Simulation summary

Zr3Rh2IrAl3 (P-62m) / r²SCAN / interband part of Im ε(ω) at a photon energy of 0.5 eV: 70 / interband part of Im ε(ω) at a photon energy of 0.75 eV: 36 / interband part of Im ε(ω) at a photon energy of 1 eV: 29 / interband part of Im ε(ω) at a photon energy of 1.25 eV: 19 / interband part of Im ε(ω) at a photon energy of 1.5 eV: 20 / interband part of Im ε(ω) at a photon energy of 2 eV: 23
Ti5NbC5 (C2/m) / r²SCAN / interband part of Im ε(ω) at a photon energy of 3 eV: 14 / interband part of Im ε(ω) at a photon energy of 5 eV: 10